First-principles data

Zr7PS12 in R-3 / r2SCAN meta-GGA / volume per atom 22.9 A^3/atom
Au4In7Sb in P-43m / AM05 / volume per atom 23.7 A^3/atom
Ag4Au4Sb in I4/mmm / r2SCAN meta-GGA / volume per atom 18.2 A^3/atom
Ca2Ir3PtSi4 in P-4m2 / r2SCAN meta-GGA / volume per atom 16.8 A^3/atom
CeSc2I6 in C2/m / r2SCAN+rVV10 / volume per atom 35.7 A^3/atom
Tl2MnBr6 in Fm-3m / DFT (PBEsol) / volume per atom 28.0 A^3/atom
gamma-TiAl / SevenNet-0 (machine-learned potential) / volume per atom 16.2 A^3/atom
NiPtCu8 in P4/m, +1.6% biaxial strain in the (001) plane / r2SCAN+rVV10+SOC / volume per atom 11.7 A^3/atom
Cs5ZrTiF13 in P3m1 / r2SCAN meta-GGA / volume per atom 23.2 A^3/atom
Sr2RhIrSn4 in Amm2 / r2SCAN meta-GGA / volume per atom 24.4 A^3/atom
Ba2AgMg4Al3 in P-4m2 / HSEsol / volume per atom 26.9 A^3/atom
Sr2AsI in R-3m / CHGNet 0.3.0+D3(BJ) (machine-learned potential) / volume per atom 33.9 A^3/atom